cubic PdSbTe (P213, cubic) | derived from r2SCAN and from the RPA on the volume (on r2SCAN's orbitals) | RPA contraction 2.1 %